First-principles data

Compound, Symmetry, System, Method, Lowest static frequency in the superlattice at 300 K by SCPH in a potential corrected to r2SCAN [cm⁻¹], Static frequency of the softest mode that doubles the cell at 300 K by SCPH in a potential corrected to r2SCAN [cm⁻¹], Static frequency of the lowest optical mode at Γ at 300 K by SCPH in a potential corrected to r2SCAN [cm⁻¹], "Anharmonicity σ, with zero-point motion, at 300 K by SCPH in a potential corrected to r2SCAN", Volume at 300 K by SCPH in a potential corrected to r2SCAN [Å³ per atom], Vibrational free energy at 300 K by SCPH in a potential corrected to r2SCAN [meV per atom]
PdCd6, Cmcm, temperature: 300, "self-consistent phonons (a learned potential corrected by r2SCAN, on DFT's structure as the potential relaxed it when warm)", 10, 10, 28, 0.35, 20.95, -72.7